Computed values

formula & symmetry & theory & colour parameter L* & colour coordinate b* & CIE 1976 a,b chroma \\
\hline
Y₅Tl₃ & #193 & DFT (r2SCAN) & 76 & 9 & 10 \\